Simulation summary

When non-crystalline Ge40Te21Se18S21 is calculated with r2SCAN+rVV10 (remark: a learned potential made the glass), the vibrational entropy at 300 K is 4.69 k_B per atom and the zero-point vibrational energy (ZPVE) is 29.3 meV/atom.